Sc4MoRu5 (P4/mmm), 99Ru Mössbauer spectrum by r2SCAN → average isomer shift relative to Ru metal -0.08 mm/s